First-principles data

[DFT (PBEsol)] YCo₅ (P6/mmm): cell volume V (6 atoms) = 78.58 Å³, volume per atom = 13.10 Å³
[DFT (r2SCAN)] K2Ag2GeS4 (Fddd): volume of the conventional unit cell (72 atoms) = 1798 Å³
[PET-OMat-S (machine-learned potential)] Ca₄Zr₃O₁₀ (I4/mmm): volume of the unit cell (Z = 2) = 487.5 Å³
[DFT (r2SCAN)] FeIr₆Cu (P4/mmm): unit-cell volume = 110.2 Å³, number of atoms in the cell = 8, volume per atom = 13.78 Å³
[DFT (r2SCAN)] MgMnP (Pnma): cell volume V = 183.6 Å³, number of formula units Z = 4
[PET-OMAD-S (machine-learned potential)] MgBe₃P₂N₆ (P1): volume of the conventional unit cell (Z = 1) = 102.4 Å³
[MACE-MPA-0 (machine-learned potential)] CoZn (P6̄m2): volume of the conventional unit cell (2 atoms) = 24.61 Å³
[DFT (LDA)] ScInN₂ (R3̄m): unit cell volume (hexagonal axes) = 139.5 Å³, number of formula units Z = 3
[DFT (PBEsol)] GaAl₂P₃ (P3m1): unit cell volume = 122.1 Å³, number of atoms in the cell = 6
[DFT (PBEsol)] Mn₆Bi₂P (P6̄2m) (remark: doubtful: it relaxed to a cell whose proportions differ from the given one's by over 8%): unit cell volume (9 atoms) = 135.5 Å³
[DFT (r2SCAN)] ZrTi2MoZn2 (Cmmm): conventional cell volume (Z = 2) = 198.8 Å³, volume per atom = 16.57 Å³
[r2SCAN+rVV10] HoAgTe₂ (P4̄2₁m): volume of the unit cell = 231.3 Å³, number of atoms in the cell = 8
[Stillinger-Weber (force field)] CdHgZn4Se6 (P3m1): cell volume V (12 atoms) = 292.4 Å³
[AM05] Pb2SeTe (R-3m): conventional cell volume (hexagonal axes) = 380.6 Å³, number of formula units Z = 3
[PW91] LiBaF₃ (Pm3̄m): unit cell volume = 65.98 Å³, number of formula units Z = 1, volume per atom = 13.20 Å³
[PET-MAD-S 1.6 (machine-learned potential)] SnSi₂Ge (Cm): unit cell volume = 387.5 Å³, number of formula units Z = 4
[DFT (r2SCAN)] BaSrZnP2 (Cmc21): unit-cell volume = 538.9 Å³, number of atoms in the cell = 20
[r2SCAN+SOC] MgAu₂ZnIn (P3m1): volume of the unit cell (5 atoms) = 96.68 Å³, volume per atom = 19.34 Å³
[DFT (r2SCAN)] CuNbO₃ (C2/m): unit-cell volume = 279.6 Å³, number of atoms in the cell = 20
[r2SCAN+rVV10] RhSiSe₃Cl (P3m1): cell volume (6 atoms) = 127.9 Å³
[DFT (r2SCAN)] Sc₂TlInSe₄ (P2/m): conventional cell volume = 206.8 Å³, number of atoms in the cell = 8, volume per atom = 25.85 Å³
[DFT (PBEsol)] In₄GaBP₃As₃ (Cm): cell volume (Z = 2) = 552.3 Å³
[DFT (r2SCAN)] CSiO₄ (P321): unit cell volume (12 atoms) = 135.5 Å³
[DFT (r2SCAN)] MnTi₂O₅ (Cmcm): cell volume V = 374.7 Å³, number of atoms in the cell = 32